We ran DFT-r2SCAN on Dy₃Y₂Pd₂Pb (space group I4cm, no. 108) (remark: 4f moments left out) and found that its net magnetization is 0.00 μ_B/atom.
We ran DFT-r2SCAN on LiBaI₃ (space group P2₁/m, no. 11) and found that its ΔE vs. competing phases is 26 meV/atom.
We ran PET-OMAD-S (machine-learned potential) on TaTiC₂ (space group P4̄m2, no. 115) and found that its ΔEf is -0.15 eV per atom.
We ran r2SCAN+rVV10 on MoO₃·2H₂O (space group C2/m, no. 12) and found that its net magnetization is 0.00 μ_B/atom.
We ran rSCAN on hexagonal diamond Si (space group P6₃/mmc, no. 194) and found that its CBM effective mass is 0.27 m_e. Experimentally, Si (phase not stated) has an electron mass of 0.19 m_e (light electrons (smaller of two masses)).
When MnSO₄ (space group C222₁, no. 20) is calculated with r2SCAN+U, the mass per unit volume is 3.21 g/cm³ and the ΔE vs. competing phases is 60 meV/atom. As measured, MnSO4 (α, Cmcm) has a density of 3.47 g/cm³ (X-ray density, from lattice constants).
When Ag₂O₃ (space group Fdd2, no. 43) is calculated with DFT-r2SCAN, the net magnetization is 0.00 μ_B/atom.
We ran the Bethe-Salpeter equation (on r2SCAN's bands) on NaAgSb₂O₆ (space group R3, no. 146) and found that its Bethe-Salpeter binding energy Eb of the first singlet exciton is 0.360 eV.
We ran DFT-PBEsol on ScInAlN₃ (space group P3m1, no. 156) (+1% uniaxial strain along [0001]) and found that its average volume per atom is 10.7 Å3/atom.
We ran DFT-PBE on LiMgAuSn (space group F-43m) and found that its mass per unit volume is 7.65 g/cm³, its ΔE vs. competing phases is 60 meV/atom, its cohesive energy (E_coh) is 2.74 eV per atom and its electronic density of states at the Fermi level N(EF) is 0.18 per eV per atom.
We ran DFT-r2SCAN on KFeTe₂ (space group I4̄m2, no. 119) and found that its calculated energy gap is 0.26 eV.
We ran DFT-HSE06 on CrSbO₄ (space group I4₁md, no. 109) and found that its calculated direct gap Eg^dir is 3.36 eV.
When Y₂Ti₃WO₁₂ (space group P2₁/c, no. 14) is calculated with DFT-r2SCAN, the net magnetization is 0.00 μ_B/atom.
When hcp Tl (at 2 GPa) is calculated with DFT-PBEsol, the lowest optical-branch frequency at the BZ center (negative for an imaginary mode) is 34.93 cm-1.
When LuOI (space group P4/nmm, no. 129) is calculated with PBE+D3(BJ), the lowest optical-branch frequency at the BZ center (negative for an imaginary mode) is 52.20 cm-1, the mean clamped-ion dielectric constant is 5.090, the static refractive index n(0) averaged over directions is 2.256 and the optical anisotropy Δn (ne − no) is -0.218.
When Ti₂SnGeO₆ (space group R3, no. 146) is calculated with r2SCAN+rVV10, the mass per unit volume is 4.41 g/cm³ and the cohesive energy (E_coh) is 5.98 eV per atom.
When InAlN₂ (space group R3̄m, no. 166) is calculated with DFT (LDA), the calculated energy gap is 2.02 eV. When Al0.5In0.5N (alloy, wurtzite, P63mc) is measured, the optical gap is 2.56 eV (film, sputtered on sapphire, degenerate n-type 10^20-10^21 cm-3, Burstein-Moss shifted).
When LaAl4 (space group I4/mmm) is calculated with DFT-r2SCAN, the density of states within about 0.2 eV of the Fermi energy is 0.484 states/eV per atom.
We ran DFT-r2SCAN on NaLi2LaBi2 (space group P-3m1) and found that its net magnetization is 0.00 μ_B/atom.
When AlAs (+1.5% biaxial strain in the (110) plane) is calculated with DFT-PBE, the strain energy is 4.588 meV/atom and the avg. in-plane stress (+ = tension) is 2.085 GPa.
We ran DFT-PBEsol on TaBe₂ (space group Fd3̄m, no. 227) and found that its lowest optical-branch frequency at the BZ center (negative for an imaginary mode) is 172.3 cm-1, its electron-phonon coupling strength λ is 0.336 and its average distance an electron travels between collisions at 300 K is 4.745 nm.
We ran DFT-r2SCAN on D022 TaAl₃ and found that its hyperbolic bandwidth is 0.00 eV, its chroma is 3, its lightness index L* is 78, its a* value is 1, its b* color value (+ yellow, − blue) is -3 and its smallest eigenvalue of the plasma frequency tensor is 1.93 eV.
When ThFe4Al8 (space group I4/mmm) is calculated with MACE-MPA-0 (machine-learned potential), the second-order elastic constant C44 is 59.03 GPa, the polycrystalline Poisson's ratio ν (Hill average) is 0.237, the polycrystalline P-wave velocity is 6.162 km/s, the isotropic aggregate VS is 3.619 km/s and the Debye temperature ΘD from the average sound velocity is 484.1 K.
We ran WC on CaCoO2 (space group P4/mmm) and found that its net magnetization is 0.51 μ_B/atom.
When TaCuNiAl (space group P4mm, no. 99) is calculated with DFT-PBEsol, the second-order elastic constant C13 is 153.9 GPa, the second-order elastic constant C33 is 235.6 GPa, the second-order elastic constant C44 is 127.2 GPa, the Drude plasma energy ħω_p averaged over directions is 6.111 eV, the ab-plane unscreened plasma frequency is 6.636 eV and the directionally averaged resistivity–mean free path product is 7.223 10⁻¹⁶ Ω m².
When downeyite (SeO₂) (gap: HSE06, wavelength: 589, thickness: 500) is calculated with r2SCAN+rVV10 with independent particles and HSE06's gap, at long wavelengths, the long-wavelength refractive index (IPA) is 1.98 and the independent-particle birefringence Δn in the long-wavelength limit is 0.093. As measured, it has a refractive index of 1.76 (at 589 nm) and a size of the birefringence of 0.03 (at 589 nm).
When NaScS₂ (space group R3̄m, no. 166) is calculated with r2SCANh, the net magnetization is 0.00 μ_B/atom.
We ran DFT-r2SCAN on RaNH (space group I4mm, no. 107) and found that its net magnetization is 0.00 μ_B/atom.
We ran phonons alone in PBEsol, at 300 K on SrPdSi (space group P213) and found that its electron mean free path at 300 K is 13.4 nm.
We ran r2SCAN+U on WBr₂Cl (space group Fddd, no. 70) and found that its net magnetization is 0.00 μ_B/atom.
We ran DFT-PBEsol on InGaN₂ (space group R3m, no. 160) (+3.6% uniaxial strain along [0001]) (remark: without LO-TO splitting) and found that its highest-frequency Γ mode without LO–TO splitting is 614 cm-1.
When CaNbB₄ (space group P6/mmm, no. 191) is calculated with DFT-r2SCAN, the net magnetization is 0.00 μ_B/atom.